V2In (Cmcm) was studied in PBEsol (remark: doubtful: two programs disagree under PBEsol), where its absorption index k at 589 nm equals 3.587.